Computed values

Compound & Symmetry & Case & Functional & Remark & Result & lab value \\
\hline
LaIrS6 & R-3 & - & DFT-HSE06 & - & calculated E$_{g}$ 1.91 eV & - \\
AgSn3 & P-6m2 & - & optB88-vdW & - & N(E) within ~0.2 eV of E$_{F}$ 0.482 states/eV per atom & - \\
dhcp Ag & - & -3% biaxial strain parallel to (0001) & DFT-PBE & doubtful & elastic strain energy 19.68 meV per atom & - \\
CuBe2InTe4 & I-4 & - & DFT-HSE06 & - & calculated minimum vertical gap between the valence and conduction bands 1.79 eV & - \\
chalcopyrite CdSnP2 & I-42d & - & DFT-r2SCAN & - & E$_{form}$ -0.18 eV/atom & formation enthalpy = -89.8 kJ/mol \\
RbKCu4Si2 & R-3m & - & DFT-r2SCAN & - & intrinsic resistivity at 300 K 19.8 μΩ-cm & - \\
RbI2Br & Pnma & - & DFT-r2SCAN & - & ε$_{inf}$ 4.36 & - \\
LiMn3O4 & Immm & - & DFT-r2SCAN & - & maximum local magnetic moment 3.86 Bohr magnetons; magnetic polarization J 0.00 T; abs((N_↑ − N_↓)/(N_↑ + N_↓)) at E$_{F}$ 0.0 %; energy advantage of parallel spin alignment over the best alternative arrangement -81 meV per magnetic atom & - \\
Cu$_{4}$Mg$_{4}$Sm$_{3}$La$_{13}$ & R3m & - & DFT-r2SCAN & - & density 5.80 g/cm³; electronic density of states at the Fermi level N(E$_{F}$) 1.14 per eV per atom & - \\
Sn$_{3}$SiGeC$_{3}$ & P3m1 & atomically thin sheet, 2L & PET-MAD-S 1.6 (machine-learned potential) & doubtful: it includes the strain energy of another functional's geometry & cleaving energy 0.20 J/m2 & - \\
Fe$_{2}$Mn$_{2}$N & P4/mmm & - & DFT-r2SCAN & - & maximum local magnetic moment 3.08 Bohr magnetons; magnetic polarization J 2.46 T; abs((N_↑ − N_↓)/(N_↑ + N_↓)) at E$_{F}$ 40 %; energy advantage of parallel spin alignment over the best alternative arrangement 57 meV per magnetic atom & - \\
PtSe$_{2}$Br$_{6}$ & P$\bar{1}$ & - & DFT-HSE06 & - & calculated E$_{g}$ 2.27 eV & - \\